Calculated properties

formula, case, method, Seebeck coefficient at 900 K (doping 1e+18 per cm³) [μV/K], Seebeck coefficient at 900 K (doping 1e+19 per cm³) [μV/K], Seebeck coefficient at 900 K (doping 1e+20 per cm³) [μV/K], Seebeck coefficient at 900 K (doping 1e+21 per cm³) [μV/K]
witherite (BaCO₃), holes, r2SCAN + SOC, 812, 614, 415, 217